Pb$_{3}$FeF$_{9}$·H$_{2}$O in P$\bar{1}$ by r2SCAN+U -> magnetic moment 0.00 μB/formula unit
AuAgTa in P4/nmm by r2SCAN (remark: the magnetic order is undecided) -> magnetic moment 0.47 μB/formula unit